First-principles data

Q: What does r²SCAN+rVV10 give for zirconium(0001) on a rhombohedral gallium oxide (0001) substrate (remark: this method failed a lab check: work of separation)?
A: The work of separation (WoS) is 3.25 J/m2.

Q: What does r²SCAN+rVV10 give for the yttrium fluoride (010) (β-YF3 type)/indium(101) interface (remark: this method failed a lab check: a work of adhesion's change between two substrates)?
A: The interfacial cleavage energy is 0.26 J/m2, the adhesion energy W_ad (capped at twice the metal's surface energy) is 0.26 J/m2 and the Young–Dupré contact angle is 119 deg.